Simulation summary

Ir2Ta3 (P4/mmm) by DFT (PBEsol) => conventional cell volume 161.5 Å³, number of atoms in the cell 10
SiGe (R-3m) by r2SCAN meta-GGA => conventional cell volume (hexagonal axes) 513.9 Å³, number of formula units Z 12
NaCl-type yttrium monoselenide by r2SCAN meta-GGA => conventional cell volume (8 atoms) 191.0 Å³
In2PSb (P3m1) by DFT (PBEsol) => conventional cell volume (4 atoms) 118.3 Å³, volume per atom 29.56 Å³
Mo5W (C2/m) by DFT (PBEsol) => conventional cell volume (Z = 2) 184.7 Å³
W4VNb3Zr4 (P2/m) by DFT (PBEsol) => conventional cell volume 220.4 Å³, number of atoms in the cell 12
Cr3Si-type HgTi3 by DFT (PBE) => conventional cell volume (8 atoms) 140.2 Å³, volume per atom 17.52 Å³
Ba2Ti3O8 (C2/m) by r2SCAN meta-GGA => conventional cell volume (Z = 2) 375.4 Å³